DFT (r2SCAN) gives Ca₆CuZn (I4/mmm, tetragonal) a 3d orbital population per Cu atom (occupied states) of 9.9, a mean energy of the filled copper 3d states measured from the Fermi level of -2.66 eV, a 3d orbital population per Zn atom (occupied states) of 10 and a mean energy of the filled zinc 3d states measured from the Fermi level of -7.23 eV.